DFT (r2SCAN) predicts that MoY in R-3m, rhombohedral has a unit cell volume (hexagonal axes, Z = 6) of 302.9 Å³ and a volume per atom of 25.24 Å³.

DFT-PBE gives AlGa4InN6 in P3m1, trigonal a unit cell volume (Z = 1) of 147.0 Å³ and a volume per atom of 12.25 Å³.

DFT-PBEsol gives cubic Br3CsSn a unit cell volume (5 atoms) of 190.4 Å³.

PET-OMat-S (machine-learned potential) predicts that Fe5PtNi2 in I4/mmm has a unit-cell volume (16 atoms) of 194.2 Å³.

DFT-PBEsol gives GeSc2Se2Te2 in I-4m2, tetragonal a unit cell volume (Z = 2) of 356.4 Å³.

SevenNet-0 (machine-learned potential) gives FeRh2In in R-3m (remark: not the ground state) a volume of the unit cell (hexagonal axes, 12 atoms) of 184.0 Å³.

DFT-PBE predicts that NbO5Ta in Pmm2, orthorhombic has a cell volume of 177.7 Å³ and a number of atoms in the cell of 14.

DFT-PBE predicts that Ag2BiO4 in I4_1/a, tetragonal has a volume of the unit cell of 385.8 Å³ and a number of formula units Z of 4.

r2SCAN+rVV10 gives BaCaCdCl6 in P-31c, trigonal a unit-cell volume of 541.1 Å³ and a number of atoms in the cell of 18.

DFT-PBE predicts that AsCu3S4 in P-43m, cubic has a volume of the conventional unit cell of 190.1 Å³, a number of atoms in the cell of 8 and a volume per atom of 23.77 Å³.

DFT (r2SCAN) gives CsIr4NdSi4 in P4/nmm, tetragonal a unit cell volume (Z = 2) of 414.6 Å³.

DFT (r2SCAN) gives Mg4SSe3 in Amm2, orthorhombic a volume of the unit cell of 403.8 Å³ and a number of formula units Z of 2.

DFT (r2SCAN) gives ordered Ta0.4Nb0.6C in R-3m, rhombohedral a cell volume V (hexagonal axes) of 335.9 Å³ and a number of atoms in the cell of 30.

DFT (r2SCAN) gives Au4BaPt in Cmmm, orthorhombic a volume of the unit cell of 258.2 Å³ and a number of formula units Z of 2.

SevenNet-0+D3(BJ) (machine-learned potential) gives α-Ga2O3 in R-3c a cell volume V (hexagonal axes, 30 atoms) of 296.6 Å³.

MACE-MPA-0 (machine-learned potential) gives CuGaHf in P6_3/mmc, hexagonal a unit cell volume of 96.99 Å³ and a number of atoms in the cell of 6.

MACE-MPA-0 (machine-learned potential) predicts that PdAu4 in C2/m has a conventional cell volume (10 atoms) of 174.5 Å³ and a volume per atom of 17.45 Å³.

r2SCAN+rVV10 gives CoO6Y3 in R-3, rhombohedral a unit cell volume (hexagonal axes, Z = 6) of 771.6 Å³.

r2SCAN+U predicts that NiO24Ti11 in Pmma, orthorhombic has a cell volume of 742.3 Å³ and a number of formula units Z of 2.

DFT (r2SCAN) gives Al3GaLa3 in C2/m, monoclinic a conventional cell volume of 751.0 Å³ and a number of formula units Z of 4.

PET-OMat-S (machine-learned potential) predicts that N2TiVW2 in C222, orthorhombic has a conventional cell volume of 284.9 Å³ and a number of atoms in the cell of 24.

PET-MAD-S 1.6 (machine-learned potential) gives BaSnS2 in Pm a unit cell volume (4 atoms) of 114.7 Å³ and a volume per atom of 28.68 Å³.

MEAM (force field) gives FeNb2 in I4/mcm, tetragonal a unit cell volume of 190.9 Å³ and a number of formula units Z of 4.

rVV10 predicts that C7H9NO2S in P1, triclinic (remark: doubtful: the cell isn't fully relaxed) has a unit cell volume of 380.3 Å³ and a number of formula units Z of 2.